formula & symmetry & system & functional & result \\
\hline
zincite (zinc oxide) & - & Mg$_\text{Zn}$–Cl$_\text{O}$ & HSE06 & pairing energy for p-type limit, E$_{F}$ = E$_{v}$ (energy released on pairing) -0.12 eV; pairing energy for E$_{F}$ = E$_{v}$ + E$_{g}$/2 (energy released on pairing) -0.12 eV; pairing energy for n-type limit, E$_{F}$ = E$_{c}$ (energy released on pairing) -0.12 eV; pairing energy for neutral defects (energy released on pairing) -0.12 eV \\
KOsOCl4 & C2/m & +1.6% uniaxial strain along [010] & r2SCAN+D3(BJ) & cell volume per atom 22.1 Å^3/atom \\